Calculated properties

formula	space group	functional	remark	total spin moment [μB per formula unit]
Pd38Zn6As	No. 38	r²SCAN	the magnetic order is undecided	3.35
VHf	Pm-3m	GGA-PBEsol	not the ground state	1.92
ThPdAs2	No. 129	r²SCAN	the magnetic order is undecided	0.15
Fe3SO6	No. 146	rSCAN	another spin order may be lower	4.0
Li5RuO4	C2/m	HSE	other calculations of this phase find no net moment	3.0
NaLiMnSe2	No. 156	r²SCAN	-	0.00
La4Cr4O11	P2/c	r2SCAN+U	-	0.00
Sr4Pt4GeP3	R3	r²SCAN	-	0.00
MnFeO3	No. 2	r2SCAN+U	-	1.0
Hg2ZnSe3	No. 44	r²SCAN	-	0.00
ilmenite-type MnGeO3	R-3	r2SCAN+U	-	0.00
PbSn2S5	No. 62	r2SCAN+rVV10	-	0.00
KSrCrO4	Pnma	r2SCAN+U	-	1.00
SnNbSe2	No. 187	r2SCAN+rVV10	-	0.00
antiperovskite Co3InN	-	r²SCAN	-	3.29
TlAuS2	No. 74	r²SCAN	-	0.00
MnAg5	Cmmm	r2SCAN+rVV10	another spin order may be lower	4.48
In3V2NiSe6	No. 189	r²SCAN	another spin order may be lower	3.71
TlCdFe2I8	No. 1	r2SCAN+U+rVV10	-	0.00
MgMoO4	No. 15	r2SCAN+rVV10	-	0.00
VSnS2Se2	C2/m	SCAN+rVV10	another spin order may be lower	1.01
NaTlF4	P4/mmm	r²SCAN	-	0.00
Fe2MoO6	No. 136	r2SCAN+U	-	0.00
In(SeH)Se	Cc	r²SCAN	-	0.00